DFT results

compound, symmetry, functional, remark, result
NaBe4As2P, C2/m, DFT (PBEsol), doubtful: it relaxed to a cell whose proportions differ from the given one's by over 8%, conventional cell volume (16 atoms) 241.5 Å³
GeSi3Sn6, "R3m, #160", DFT (PBEsol), -, conventional cell volume (hexagonal axes) 861.8 Å³; number of formula units Z 3
SrPt2AlSi, P4/nmm, DFT (r2SCAN), -, conventional cell volume (10 atoms) 189.7 Å³
AlAuCu2, "P4/mmm, #123", MACE-MPA-0 (machine-learned potential), -, conventional cell volume 56.00 Å³; number of formula units Z 1; volume per atom 14.00 Å³
C16H15IN2, "P-1, #2", r2SCAN+rVV10, -, conventional cell volume 697.0 Å³; number of formula units Z 2
CrHfN3Nb, "P3m1, #156", MACE-MPA-0 (machine-learned potential), -, conventional cell volume 61.50 Å³; number of atoms in the cell 6
CrPt6Al, P4/mmm, DFT (r2SCAN), -, conventional cell volume (Z = 1) 118.2 Å³
BaPdGe, P213, DFT (r2SCAN), -, conventional cell volume 315.2 Å³; number of formula units Z 4
Ta2NbNi, P4/mmm, DFT (r2SCAN), -, conventional cell volume (4 atoms) 64.52 Å³
Ba6Ga4O15Y2, "P2/c, #13", DFT (r2SCAN), -, conventional cell volume (Z = 2) 878.0 Å³
F6NO2Os, "Cmmm, #65", r2SCAN+rVV10, -, conventional cell volume 252.2 Å³; number of formula units Z 2
Pb7O4(BO3)Br3, C2/c, LAK, -, conventional cell volume (Z = 8) 3322 Å³
H3PdRb3, "P4/mmm, #123", DFT (PBE), -, conventional cell volume 181.9 Å³; number of formula units Z 1
LiMg3Mn2Te6, P-4m2, DFT (r2SCAN), -, conventional cell volume 389.8 Å³; number of formula units Z 1; volume per atom 32.48 Å³
CdCu3O4, "P3m1, #156", PW91, doubtful, conventional cell volume (Z = 1) 102.6 Å³
Be2K2Te4Zn, "Pnma, #62", r2SCAN+rVV10, -, conventional cell volume (Z = 4) 1028 Å³
Co2V2O7, P21/c, r2SCAN+U, -, conventional cell volume 515.2 Å³; number of atoms in the cell 44
gadolinium dicarbide, "C2/c, #15", DFT (r2SCAN), -, conventional cell volume (12 atoms) 175.6 Å³; volume per atom 14.63 Å³
AgBa, "Pnma, #62", DFT (r2SCAN), -, conventional cell volume 289.1 Å³; number of formula units Z 4
hexagonal diamond Si, P63/mmc, DFT (PBEsol), -, conventional cell volume (4 atoms) 80.20 Å³
AgPdY2, "Fm-3m, #225", DFT (r2SCAN), -, conventional cell volume 360.8 Å³; number of formula units Z 4
Mg6SSe2Te3, "Pm, #6", MACE-MPA-0 (machine-learned potential), -, conventional cell volume 358.0 Å³; number of formula units Z 1; volume per atom 29.83 Å³
COTi2, "Fd-3m, #227", DFT (r2SCAN), -, conventional cell volume (64 atoms) 639.4 Å³; volume per atom 9.990 Å³
B6N5Sb, Pmm2, MS0, -, conventional cell volume 91.57 Å³; number of formula units Z 1